Simulation summary

Task: estimate the r2SCAN result for zircon-type LuVO4 in I41/amd.
Answer: cell volume (Z = 4) 306.0 Å³ and volume per atom 12.75 Å³